DFT results

Formula; Space group; Case; Method; Remark; Result
Ca5Si2N6; C2/m; N on Si's site, site 4i at 0.35 0 0.93; r2SCAN with HSE06 band edges; further charges may be stable; "zero phonon line (hole capture at charge 0) 1.88 eV; relaxation energy (hole capture at charge 0) 0.97 eV; mean phonon energy (hole capture at charge 0) 82 meV; lower bound on the Huang Rhys factor (hole capture at charge 0) 11.8; classical barrier to nonradiative capture (hole capture at charge 0) 0.21 eV; emission peak if radiative (hole capture at charge 0) 0.91 eV"
bixbyite In2O3; -; K_In center, 8a site at (0, 0, 0); HSE; -; "zero phonon line (electron capture at charge -1) 1.43 eV; relaxation energy (electron capture at charge -1) 1.14 eV; mean phonon energy (electron capture at charge -1) 47 meV; lower bound on the Huang Rhys factor (electron capture at charge -1) 24.1; classical barrier to nonradiative capture (electron capture at charge -1) 0.02 eV"
Mg3CaGeN4; Cm, no. 8; C_N center, 2a site at (0.14, 0, 0.54); r2SCAN with HSE06 band edges; -; "zero phonon line (electron capture at charge 0) 1.27 eV; relaxation energy (electron capture at charge 0) 0.65 eV; mean phonon energy (electron capture at charge 0) 62 meV; lower bound on the Huang Rhys factor (electron capture at charge 0) 10.6; classical barrier to nonradiative capture (electron capture at charge 0) 0.15 eV; emission peak if radiative (electron capture at charge 0) 0.62 eV"
ferroelectric LiTaO3; R3c; C on O's site; r2SCAN with HSE06 band edges; further charges may be stable; zero phonon line (hole capture at charge -2) 3.39 eV
bismuthinite (Bi2S3); Pnma, no. 62; Bi_S center, Wyckoff site 4c, atomic coordinates 0.21, 0.25, 0.31; r2SCAN+rVV10 with HSE06 band edges; further charges may be stable; "zero phonon line (hole capture at charge -1) 1.19 eV; relaxation energy (hole capture at charge -1) 0.33 eV; mean phonon energy (hole capture at charge -1) 18 meV; lower bound on the Huang Rhys factor (hole capture at charge -1) 18.5; classical barrier to nonradiative capture (hole capture at charge -1) 0.57 eV; emission peak if radiative (hole capture at charge -1) 0.86 eV"
AlPd2Ti2Sb; I-42d, no. 122; N_Sb center; r2SCAN with HSE06 band edges; further charges may be stable; "zero phonon line (hole capture at charge -1) 0.62 eV; relaxation energy (hole capture at charge -1) 0.04 eV; emission peak if radiative (hole capture at charge -1) 0.58 eV; emission width at 300 K (hole capture at charge -1) 0.11 eV"
YGaS3; Ama2; S on Ga's site; r2SCAN+rVV10 with HSE06 band edges; further charges may be stable; "zero phonon line (electron capture at charge 0) 1.76 eV; relaxation energy (electron capture at charge 0) 0.64 eV; mean phonon energy (electron capture at charge 0) 28 meV; lower bound on the Huang Rhys factor (electron capture at charge 0) 22.4; classical barrier to nonradiative capture (electron capture at charge 0) 0.50 eV; emission peak if radiative (electron capture at charge 0) 1.13 eV"
HfBa3F10; Cmcm, no. 63; Al_Hf center; r2SCAN with HSE06 band edges; further charges may be stable; "zero phonon line (electron capture at charge 0) 5.52 eV; relaxation energy (electron capture at charge 0) 2.60 eV; mean phonon energy (electron capture at charge 0) 49 meV; classical barrier to nonradiative capture (electron capture at charge 0) 0.82 eV; emission peak if radiative (electron capture at charge 0) 2.92 eV; emission width at 300 K (electron capture at charge 0) 0.98 eV"
Zn4P6N12S; I-43m; S on Zn's site; r2SCAN with HSE06 band edges; -; "zero phonon line (hole capture at charge -2) 2.92 eV; relaxation energy (hole capture at charge -2) 0.60 eV; mean phonon energy (hole capture at charge -2) 54 meV; lower bound on the Huang Rhys factor (hole capture at charge -2) 11.0; classical barrier to nonradiative capture (hole capture at charge -2) 2.24 eV; emission peak if radiative (hole capture at charge -2) 2.32 eV"
Ba3In2P4; C2/c; In vacancy; r2SCAN+rVV10 with HSE06 band edges; further charges may be stable; "zero phonon line (electron capture at charge +1) 1.05 eV; relaxation energy (electron capture at charge +1) 0.68 eV; mean phonon energy (electron capture at charge +1) 12 meV; lower bound on the Huang Rhys factor (electron capture at charge +1) 56.0; classical barrier to nonradiative capture (electron capture at charge +1) 0.05 eV"
4H-SiC; -; Li_Si center, 2a site at (0, 0, 0); HSE; -; "zero phonon line (electron capture at charge -1) 1.59 eV; relaxation energy (electron capture at charge -1) 0.30 eV; mean phonon energy (electron capture at charge -1) 68 meV; lower bound on the Huang Rhys factor (electron capture at charge -1) 4.4; classical barrier to nonradiative capture (electron capture at charge -1) 1.40 eV; emission peak if radiative (electron capture at charge -1) 1.29 eV"
Ba5Ta4O15; P-3m1; interstitial Ta; r2SCAN with HSE06 band edges; further charges may be stable; "zero phonon line (hole capture at charge +3) 3.25 eV; relaxation energy (hole capture at charge +3) 0.97 eV; mean phonon energy (hole capture at charge +3) 67 meV; lower bound on the Huang Rhys factor (hole capture at charge +3) 14.4; classical barrier to nonradiative capture (hole capture at charge +3) 1.35 eV; emission peak if radiative (hole capture at charge +3) 2.28 eV"
ReLi5O6; C2/m, no. 12; Vac_Li center, site multiplicity 4, Wyckoff letter h, frac. coords 0 0.17 0.5; r2SCAN with HSE06 band edges; -; "zero phonon line (electron capture at charge 0) 2.16 eV; relaxation energy (electron capture at charge 0) 1.31 eV; mean phonon energy (electron capture at charge 0) 57 meV; lower bound on the Huang Rhys factor (electron capture at charge 0) 23.1; classical barrier to nonradiative capture (electron capture at charge 0) 0.14 eV; emission peak if radiative (electron capture at charge 0) 0.86 eV"
orthorhombic SiSe2; -; P_Si center; r2SCAN+rVV10 with HSE06 band edges; -; "zero phonon line (electron capture at charge +1) 1.34 eV; relaxation energy (electron capture at charge +1) 0.39 eV; mean phonon energy (electron capture at charge +1) 29 meV; lower bound on the Huang Rhys factor (electron capture at charge +1) 13.6; classical barrier to nonradiative capture (electron capture at charge +1) 0.57 eV; emission peak if radiative (electron capture at charge +1) 0.94 eV"
sinoite (Si2ON2); -; La_Si center; r2SCAN with HSE06 band edges; further charges may be stable; "zero phonon line (electron capture at charge 0) 4.55 eV; mean phonon energy (electron capture at charge 0) 87 meV; emission width at 300 K (electron capture at charge 0) 0.80 eV"
brannerite-type V2ZnO6; C2/m, no. 12; Al_Zn center; r2SCAN with HSE06 band edges; further charges may be stable; "zero phonon line (hole capture at charge 0) 3.11 eV; mean phonon energy (hole capture at charge 0) 86 meV; emission peak if radiative (hole capture at charge 0) 2.59 eV"
GeSi2O6; C2/c, no. 15; O_i center; r2SCAN with HSE06 band edges; -; "zero phonon line (hole capture at charge -1) 3.75 eV; relaxation energy (hole capture at charge -1) 3.06 eV"
M-type LuTaO4; C2/c; N on O's site, site 8f at 0.25 0.47 0.22; r2SCAN with HSE06 band edges; -; "zero phonon line (electron capture at charge 0) 3.87 eV; relaxation energy (electron capture at charge 0) 1.21 eV; mean phonon energy (electron capture at charge 0) 52 meV; lower bound on the Huang Rhys factor (electron capture at charge 0) 23.2; emission peak if radiative (electron capture at charge 0) 2.66 eV"
Sr3ScP3; P21/c; interstitial Sr; r2SCAN+rVV10 with HSE06 band edges; further charges may be stable; "zero phonon line (hole capture at charge +1) 1.73 eV; relaxation energy (hole capture at charge +1) 0.22 eV; mean phonon energy (hole capture at charge +1) 31 meV; lower bound on the Huang Rhys factor (hole capture at charge +1) 6.9; classical barrier to nonradiative capture (hole capture at charge +1) 2.62 eV; emission peak if radiative (hole capture at charge +1) 1.51 eV"
YBiP2O8; I-4m2, no. 119; Sn_Bi center; r2SCAN with HSE06 band edges; further charges may be stable; "zero phonon line (electron capture at charge 0) 3.54 eV; relaxation energy (electron capture at charge 0) 1.35 eV; mean phonon energy (electron capture at charge 0) 71 meV; lower bound on the Huang Rhys factor (electron capture at charge 0) 18.9; emission peak if radiative (electron capture at charge 0) 2.19 eV"
SbO5As; P2_12_12_1, no. 19; Si_Sb center; r2SCAN with HSE06 band edges; -; "zero phonon line (electron capture at charge 0) 2.17 eV; relaxation energy (electron capture at charge 0) 1.21 eV; mean phonon energy (electron capture at charge 0) 70 meV; lower bound on the Huang Rhys factor (electron capture at charge 0) 17.3; classical barrier to nonradiative capture (electron capture at charge 0) 0.19 eV; emission peak if radiative (electron capture at charge 0) 0.96 eV"
VNbCu6Te8; P-42m, no. 111; Va_V center; r2SCAN+rVV10 with HSE06 band edges; further charges may be stable; "zero phonon line (electron capture at charge 0) 0.68 eV; relaxation energy (electron capture at charge 0) 0.05 eV; emission peak if radiative (electron capture at charge 0) 0.63 eV; emission width at 300 K (electron capture at charge 0) 0.11 eV"
Li2W2O7; P-1; F on O's site, site 2i at 0.08 0.71 0.87; r2SCAN with HSE06 band edges; further charges may be stable; "zero phonon line (hole capture at charge 0) 3.74 eV; relaxation energy (hole capture at charge 0) 0.88 eV; mean phonon energy (hole capture at charge 0) 85 meV; lower bound on the Huang Rhys factor (hole capture at charge 0) 10.3; classical barrier to nonradiative capture (hole capture at charge 0) 2.34 eV; emission peak if radiative (hole capture at charge 0) 2.86 eV"
orthorhombic CaGeO3 perovskite; -; Ge_i center; r2SCAN with HSE06 band edges; further charges may be stable; "zero phonon line (hole capture at charge +2) 2.18 eV; relaxation energy (hole capture at charge +2) 1.23 eV; mean phonon energy (hole capture at charge +2) 62 meV; lower bound on the Huang Rhys factor (hole capture at charge +2) 19.9; emission peak if radiative (hole capture at charge +2) 0.96 eV"
β-Si3N4; P6_3/m, no. 176; Mn_i center; HSE; -; "zero phonon line (electron capture at charge +2) 2.93 eV; relaxation energy (electron capture at charge +2) 0.57 eV; mean phonon energy (electron capture at charge +2) 89 meV; lower bound on the Huang Rhys factor (electron capture at charge +2) 6.4; classical barrier to nonradiative capture (electron capture at charge +2) 2.45 eV; emission peak if radiative (electron capture at charge +2) 2.36 eV"
Bi3LaSe6; P2_1/m, no. 11; Vac_Se center, Wyckoff position 2e at (0.57, 0.25, 0.4); r2SCAN+rVV10 with HSE06 band edges; further charges may be stable; "zero phonon line (hole capture at charge -2) 0.82 eV; relaxation energy (hole capture at charge -2) 0.32 eV; mean phonon energy (hole capture at charge -2) 12 meV; classical barrier to nonradiative capture (hole capture at charge -2) 0.20 eV; emission peak if radiative (hole capture at charge -2) 0.50 eV; emission width at 300 K (hole capture at charge -2) 0.30 eV"
SnSr6O8; Fm-3m, no. 225; Sr_Sn center; r2SCAN with HSE06 band edges; -; "zero phonon line (electron capture at charge -1) 2.26 eV; relaxation energy (electron capture at charge -1) 0.76 eV; mean phonon energy (electron capture at charge -1) 39 meV; lower bound on the Huang Rhys factor (electron capture at charge -1) 19.5; classical barrier to nonradiative capture (electron capture at charge -1) 0.74 eV; emission peak if radiative (electron capture at charge -1) 1.50 eV"
ZnTe; F-43m, no. 216; O_Te center; r2SCAN+rVV10 with HSE06 band edges; -; "zero phonon line (hole capture at charge -1) 1.69 eV; relaxation energy (hole capture at charge -1) 0.13 eV; mean phonon energy (hole capture at charge -1) 22 meV; classical barrier to nonradiative capture (hole capture at charge -1) 4.80 eV; emission peak if radiative (hole capture at charge -1) 1.56 eV; emission width at 300 K (hole capture at charge -1) 0.20 eV"
Zn4O(AsO4)2; P21/c; Mo on As's site, site 4e at 0.34 0.5 0.73; r2SCAN with HSE06 band edges; further charges may be stable; "zero phonon line (hole capture at charge 0) 3.00 eV; relaxation energy (hole capture at charge 0) 0.99 eV; mean phonon energy (hole capture at charge 0) 71 meV; lower bound on the Huang Rhys factor (hole capture at charge 0) 14.1; classical barrier to nonradiative capture (hole capture at charge 0) 1.01 eV; emission peak if radiative (hole capture at charge 0) 2.01 eV"
PdI2O6; Pbca, no. 61; O_i center; r2SCAN+rVV10 with HSE06 band edges; -; "zero phonon line (hole capture at charge -1) 1.62 eV; relaxation energy (hole capture at charge -1) 0.76 eV; emission peak if radiative (hole capture at charge -1) 0.86 eV; emission width at 300 K (hole capture at charge -1) 0.48 eV"
Sr2TbAlSe5; Cmc21; Li on Sr's site, site 4a at 0 0.12 0; r2SCAN+rVV10 with HSE06 band edges; -; "zero phonon line (electron capture at charge 0) 1.98 eV; relaxation energy (electron capture at charge 0) 0.46 eV; mean phonon energy (electron capture at charge 0) 21 meV; lower bound on the Huang Rhys factor (electron capture at charge 0) 22.2; classical barrier to nonradiative capture (electron capture at charge 0) 1.24 eV; emission peak if radiative (electron capture at charge 0) 1.51 eV"
Nd4Na5Si4O16F; I-4, no. 82; Al_Si center; r2SCAN with HSE06 band edges; -; "zero phonon line (electron capture at charge 0) 5.00 eV; relaxation energy (electron capture at charge 0) 1.13 eV; mean phonon energy (electron capture at charge 0) 58 meV; lower bound on the Huang Rhys factor (electron capture at charge 0) 19.5; classical barrier to nonradiative capture (electron capture at charge 0) 3.31 eV; emission peak if radiative (electron capture at charge 0) 3.87 eV"